Compound, Space group, Method, Unit-cell volume [Å³], Number of formula units Z, Volume per atom [Å³]
CdZnTe2 (cadmium zinc telluride), #115, Stillinger-Weber (force field), 248.5, 2, 31.06